Simulation summary

With GW (G0W0 from HSE06), we obtain for Cu2OF2 (Ibam) a separation of the spin-resolved valence band edges E_v↑ and E_v↓ of 0.28 eV, a CBM splitting between the two spin channels of 1.02 eV, a quasi-particle pole strength at the valence band top of 0.76 and a Z_CBM of 0.72.